compound & symmetry & system & functional & remark & result \\
\hline
monoclinic C$_7$H$_{12}$O$_{10}$SZn & Cc & - & r2SCAN+rVV10 & - & Zn 3d electron count per atom (filled states) 10; VBM-referenced center of mass of the occupied Zn 3d partial DOS -4.29 eV; H 1s electron count per atom (filled states) 0.4; VBM-referenced center of mass of the occupied H 1s partial DOS -7.03 eV; C 2p electron count per atom (filled states) 2.7; VBM-referenced center of mass of the occupied C 2p partial DOS -4.93 eV \\
tetragonal YbCaRb$_2$Sb$_2$ & P-4m2 & - & r2SCAN+rVV10 & - & electric field gradient (EFG) V$_{zz}$ at rubidium nuclei -0.33 ×10²¹ V/m²; Rb-site field-gradient asymmetry parameter 0.52; Rb quadrupolar coupling constant C$_Q$ (absolute value) 1.07 MHz; highest nuclear quadrupole resonance frequency of rubidium 0.556 MHz; electric field gradient (EFG) V$_{zz}$ at calcium nuclei 1.52 ×10²¹ V/m²; Ca-site field-gradient asymmetry parameter 0.00 \\
tetragonal SnIn$_2$Te & I-42d & - & r2SCAN+rVV10 & - & average on-site IFC (In) 97 N/m; average on-site IFC (Sn) 134 N/m; average on-site IFC (Te) 84 N/m \\
orthorhombic CaCs$_2$GeTe$_2$Se$_2$ (010) & Fmm2 & - & r2SCAN+rVV10 & - & surface ionization potential (semilocal DFT) 3.64 eV; surface electron affinity at the semilocal level 2.18 eV \\
cubic ZnSe & - & Cl-H pair (Cl$_{\mathrm{Se}}$–H$_{\mathrm{i}}$) & HSE06 hybrid DFT & - & E$_{bind}$ for Cl$_{\mathrm{Se}}^{•}$ + H$_{\mathrm{i}}$′ -> (Cl$_{\mathrm{Se}}$–H$_{\mathrm{i}}$)$^{×}$ (positive = bound) 1.05 eV \\
Pd$_2$Si/InAlP$_2$(110) interface & - & - & r2SCAN with HSE06 band edges & this method failed a lab check: a barrier's change between two contacts on one III–V crystal; this method failed a lab check: a barrier's change between two nitrides or other such compounds on Si or Ge & Φ$_{Bn}$ 1.15 eV \\
monoclinic Sc$_6$Se$_2$S (10-4) & P2$_1$/c & top layer Se, then Sc & r2SCAN meta-GGA & - & isotropic part of the surface stress tensor (positive for tension) 0.9 N/m \\
K3CrF6 & Fm-3m & - & r2SCAN+U & - & μ_0M_s 0.21 T \\
RhSbS & P213 & - & r2SCAN meta-GGA & without LO-TO splitting & ω$_{max}$(Γ) 345 cm^-1 \\
trigonal CaBa$_2$O$_3$ & P-3m1 & - & r2SCAN meta-GGA & - & distance to the convex hull 89 meV atom⁻¹; cohesive energy E$_c$ 5.27 eV per atom; ρ 5.39 g/cm³ \\
orthorhombic Rh$_2$CoSr$_2$ & Immm & - & r2SCAN meta-GGA & - & ⟨V$_{Bader}$⟩(Sr) 19.2 Å3; ⟨V$_{Bader}$⟩(Co) 19.6 Å3; ⟨V$_{Bader}$⟩(Rh) 26.1 Å3 \\
amorphous 43.9Al$_2$O$_3$–56.1HfO$_2$ (mol%) & - & - & r2SCAN+rVV10 & a learned potential made the glass; this method failed its lab check; its conductivities tend to be low & Allen–Feldman thermal conductivity κ$_{AF}$ at T = 600 K 1.19 W m⁻¹ K⁻¹ \\